First-principles data

1. Sc$_2$Zn$_2$Ga (C2/m, #12): r²SCAN main component V$_{zz}$ of the EFG tensor at Ga 5.89 ×10²¹ V/m², EFG asymmetry (Ga) 0.06, size of the Ga NMR quadrupolar coupling C$_Q$ 24.3 MHz, frequency of the uppermost Ga NQR line 12.2 MHz
2. GdZn$_3$ (Cmcm, #63): r²SCAN main component V$_{zz}$ of the EFG tensor at Gd 4.79 ×10²¹ V/m², EFG asymmetry (Gd) 0.64, size of the Gd NMR quadrupolar coupling C$_Q$ 147 MHz, frequency of the uppermost Gd NQR line 78.4 MHz
3. barium metatantalate (Pbam, #55): r²SCAN main component V$_{zz}$ of the EFG tensor at Ba 12.8 ×10²¹ V/m², EFG asymmetry (Ba) 0.09, size of the Ba NMR quadrupolar coupling C$_Q$ 73.0 MHz, frequency of the uppermost Ba NQR line 36.6 MHz, main component V$_{zz}$ of the EFG tensor at Ta 16.1 ×10²¹ V/m², EFG asymmetry (Ta) 0.72
4. Y$_2$HfCo (Pnma, #62): r²SCAN main component V$_{zz}$ of the EFG tensor at Y -6.11 ×10²¹ V/m², EFG asymmetry (Y) 0.53, main component V$_{zz}$ of the EFG tensor at Hf -15.2 ×10²¹ V/m², EFG asymmetry (Hf) 0.29, size of the Hf NMR quadrupolar coupling C$_Q$ 1235 MHz, frequency of the uppermost Hf NQR line 262 MHz
5. AuPb2 (I4/mcm): r²SCAN main component V$_{zz}$ of the EFG tensor at Pb 5.55 ×10²¹ V/m²
6. Na$_3$LiPa$_2$Se$_6$ (C2/m, #12): r2SCAN+rVV10 main component V$_{zz}$ of the EFG tensor at Li 0.016 ×10²¹ V/m², EFG asymmetry (Li) 0.17, size of the Li NMR quadrupolar coupling C$_Q$ 0.015 MHz, frequency of the uppermost Li NQR line 0.008 MHz
7. Sr$_2$Au$_3$Ga$_4$Si$_2$ (Cmmm, #65): r²SCAN main component V$_{zz}$ of the EFG tensor at Sr 2.69 ×10²¹ V/m², EFG asymmetry (Sr) 0.26, size of the Sr NMR quadrupolar coupling C$_Q$ 19.8 MHz, frequency of the uppermost Sr NQR line 3.28 MHz, main component V$_{zz}$ of the EFG tensor at Si 2.57 ×10²¹ V/m²
8. PbLa$_3$I$_3$ (I4$_1$32, #214): r2SCAN+rVV10 main component V$_{zz}$ of the EFG tensor at I 6.88 ×10²¹ V/m², EFG asymmetry (I) 0.14, size of the I NMR quadrupolar coupling C$_Q$ 114 MHz, frequency of the uppermost I NQR line 34.2 MHz